monoclinic AuGaSe$_{2}$ (Cc)
functional: r²SCAN+rVV10
bulk modulus: 35 GPa

trigonal SrCaZn$_{2}$Sn$_{2}$ (P-3m1)
functional: r2SCAN meta-GGA
bulk modulus: 45 GPa